Computed values

1T-NiTe2 (P-3m1); r²SCAN+rVV10; cell volume: 68.10 Å³; number of formula units Z: 1; volume per atom: 22.70 Å³
Hf3NiAl2C (Fd-3m, No. 227); r²SCAN; unit cell volume (Z = 16): 1714 Å³